crystal & symmetry & functional & result \\
\hline
BaThO3 & Pnma & r2SCAN+rVV10 & magnetic moment per atom 0.00 Bohr magnetons per atom \\
EuBe$_3$Al$_2$O$_7$ & P1 & DFT (r2SCAN) & ρ$_{calc}$ 4.81 g/cc; decomposition energy (negative if stable) 103 meV per atom; cohesive energy 6.17 eV atom⁻¹ \\